With r2SCAN, we obtain for Ba2ReO3N (#63) an orbital-resolved DOS at EF for Ba 5d (eV⁻¹ per Ba atom) of 0.068, an orbital-resolved DOS at EF for Re 5d (eV⁻¹ per Re atom) of 1.46, an orbital-resolved DOS at EF for O 2p (eV⁻¹ per O atom) of 0.17 and an orbital-resolved DOS at EF for N 2p (eV⁻¹ per N atom) of 0.074.

Calculations on CrTi3Te8 (#166) with r2SCAN+rVV10 yield a Ti quadrupolar coupling constant CQ (absolute value) of 16.8 MHz and a highest NQR transition frequency for Ti of 3.60 MHz.